Within rev-vdW-DF2, SbAs₃Se₆ (No. 11) ([100] axis strained uniaxially by -0.8%) is found to have a mh* (harmonic average over directions) of 0.498 m₀, a strain-induced change in total energy of 0.191 meV per atom and an applied uniaxial stress (σ > 0 for tension) of -0.283 GPa.